Calculated properties

Lu3Be2Si4 (C2/m) by DFT (r2SCAN) → formation energy -0.67 eV per atom
Ca5Rh2Bi (I4/mcm) by DFT (r2SCAN) → net spin moment (with spin-orbit coupling) 0.42 μB per formula unit